Computed values

At the hybrid DFT (HSE06) level, ordered Hg0.75Mg0.25S0.25Se0.75 (No. 6) shows a volume of the unit cell of 222.2 Å³ and a number of atoms in the cell of 8.
According to DFT (PBEsol), Zr(SO4)(SeO3) (No. 143) has a unit cell volume of 163.6 Å³ and a number of atoms in the cell of 10.
At the MACE-MPA-0 (machine-learned potential) level, K2RbAuBr2 (No. 44) shows a unit cell volume of 472.2 Å³, a number of formula units Z of 2 and a volume per atom of 39.35 Å³.
At the DFT (PBE) level, MoVF6Cl2 (No. 225) (remark: not the ground state) shows a volume of the conventional unit cell of 543.9 Å³, a number of formula units Z of 4 and a volume per atom of 13.60 Å³.